Calculated properties

HfPt5Sb in P4/mmm / r2SCAN meta-GGA / Hf 5d orbital occupancy per atom: 2.9 / barycentre of the filled part of the Hf 5d band referenced to the Fermi energy: -4.33 eV / Pt 5d orbital occupancy per atom: 9.0 / barycentre of the filled part of the Pt 5d band referenced to the Fermi energy: -3.95 eV / Sb 5s orbital occupancy per atom: 1.6 / barycentre of the filled part of the Sb 5s band referenced to the Fermi energy: -10.72 eV
Fd-3m Ca2Ta2O7(110) on F-43m LuNiSb(110) / r2SCAN+rVV10 / work of separation per unit area: 1.07 J/m² / closest atomic contact across the interface: 2.05 Å / interface dipole potential step ΔV: -0.09 eV
Ca2Ge0.5Si0.5O4 in Pnma, random mixed crystal / r2SCAN meta-GGA / formation enthalpy: -3.06 eV atom⁻¹
Rb2LiRhBr6 in P-3m1, (10-10)-oriented surface, 12.6 Å thick / TM / valence band maximum below the vacuum level: 5.30 eV
C4Cl3CoO4Ge in R3, lattice fixed to that of C4Cl3CoO4Sn / HSE06+D3 / calculated min. direct gap: 4.694 eV
Rb2TeCl4Br2 in I4/mmm / optB88-vdW / lowest zone-centre optic mode frequency (negative when imaginary): -28.45 cm^-1
C2H6N4Se2 in P21/c, under biaxial strain of +1.5% in the (001) plane, other dimensions fixed / DFT-LDA / hole effective mass (harmonic mean over directions): 1.418 mₑ
TiTeS in R-3m / r2SCAN+rVV10 / formation enthalpy: -1.18 eV atom⁻¹